Simulation summary

Q: What does r2SCAN+rVV10 give for Si0.82La0.12Al0.06O0.8N0.74 glass (remark: a learned potential made the glass)?
A: The high-frequency dielectric constant ε∞ is 3.43 and the ε(0) is 8.99.

Task: estimate the r2SCAN+rVV10 result for amorphous Sn52In20W18Zn10 oxide (remark: a learned potential made the glass).
Answer: high-frequency dielectric constant ε∞ 4.16 and ε(0) 14.8

Q: What does r2SCAN+rVV10 give for ZnO-In2O3-SiO2-HfO2 glass (molar ratio 40.2:14.9:29.9:14.9) (remark: a learned potential made the glass)?
A: The high-frequency dielectric constant ε∞ is 3.62 and the ε(0) is 12.6.

Task: estimate the r2SCAN+rVV10 result for ZrO2-La2O3-Y2O3 glass (molar ratio 63.9:19:17) (remark: a learned potential made the glass).
Answer: high-frequency dielectric constant ε∞ 4.38 and ε(0) 24.4

Task: estimate the r2SCAN+rVV10 result for ZrO2-Ta2O5 glass (molar ratio 95.3:4.7) (remark: a learned potential made the glass).
Answer: high-frequency dielectric constant ε∞ 4.79 and ε(0) 25.2

Q: What does r2SCAN+rVV10 give for Al2O3-Na2O glass (molar ratio 65:35) (remark: a learned potential made the glass)?
A: The high-frequency dielectric constant ε∞ is 2.49 and the ε(0) is 7.27.

Task: estimate the r2SCAN+rVV10 result for Ta2O5-Al2O3-HfO2 glass (molar ratio 29:23.7:47.3) (remark: a learned potential made the glass).
Answer: high-frequency dielectric constant ε∞ 3.84 and ε(0) 14.2

Q: What does r2SCAN+rVV10 give for Hf0.72Al0.28O0.74N0.74 glass (remark: a learned potential made the glass)?
A: The high-frequency dielectric constant ε∞ is 5.40 and the ε(0) is 21.8.

Q: What does r2SCAN+rVV10 give for amorphous Zn40Ga30Sn30 oxide (remark: a learned potential made the glass)?
A: The high-frequency dielectric constant ε∞ is 4.01 and the ε(0) is 13.8.